DFT results

Within GGA-PBEsol, cubic TaV3 intermetallic (Fm-3m) is found to have a mean linear thermal expansion coefficient at 300 K of 8.101 10⁻⁶/K, a mean Grüneisen parameter at 300 K of 1.667, a heat capacity at constant pressure at 300 K of 99.48 J/(mol K) and an entropy at 298.15 K of 131.92 J/(mol K).
face-centered cubic Pd (under 2 GPa) was studied in GGA-PBEsol, where its mean linear thermal expansion coefficient at 300 K equals 9.801 10⁻⁶/K, its mean Grüneisen parameter at 300 K equals 2.186, its heat capacity at constant pressure at 300 K equals 25.51 J/(mol K) and its entropy at 298.15 K equals 35.54 J/(mol K). In experiments on Pd (fcc, Fm-3m) at ambient pressure, the linear thermal expansion coefficient is 11.76 10⁻⁶/K (293 K), the Grüneisen parameter is 2.23, the heat capacity is 25.5 J/(mol K) and the standard entropy is 37.823 J/(mol K) (298 K).